First-principles data

Task: estimate the r²SCAN result for Sc4RuPd2Sn (space group R-3m).
Answer: E_hull 61 meV per atom, cohesive energy per atom 5.02 eV/atom, DOS(EF) 0.28 per eV per atom, bare electronic specific heat coefficient γ 5.28 mJ/(mol K²), density 6.82 g/cm³ and ΔEf with SOC -0.779 eV/atom

Q: What does PBEsol+DMFT give for Ru (+0.75% [11-20] uniaxial strain)?
A: The Sommerfeld parameter γ is 2.209 mJ/(mol K²).
Experiment gives unstrained Ru (P63/mmc) a Sommerfeld coefficient of 2.95 mJ/(mol K²).